{"formula": "NiCu2Ag3Al2", "sg": "No. 129", "xc": "DFT (r2SCAN)", "unit cell volume [Å³]": 224.6, "number of atoms in the cell": 16}
{"formula": "K3AuSeS", "sg": "No. 161", "xc": "DFT (r2SCAN)", "unit cell volume (hexagonal axes, 36 atoms) [Å³]": 1197}